First-principles data

r²SCAN run on Li2BaV2O7 [Cmcm] finished: total magnetic moment = 0.00 μB per formula unit
PBEsol run on W₆CoMn₂Ni₃ [P4mm] (remark: doubtful; another spin order may be lower) finished: total magnetic moment = 3.30 μB per formula unit
r²SCAN+rVV10 run on LaB₃O₆ [C2/c] finished: total magnetic moment = 0.00 μB per formula unit
r²SCAN run on RbGdBeF₆ [P2₁/m] finished: total magnetic moment = 7.00 μB per formula unit
WC run on MnFe₂MgN [P4/mmm] (remark: another spin order may be lower) finished: total magnetic moment = 3.90 μB per formula unit
PBE run on Y₃ZrIn₄ [Im3̄m] finished: total magnetic moment = 0.00 μB per formula unit
r²SCAN+rVV10 run on chalcopyrite CdGeP₂ [I4̄2d] finished: total magnetic moment = 0.00 μB per formula unit
r²SCAN run on Nb7Te6 [P-1] finished: total magnetic moment = 0.00 μB per formula unit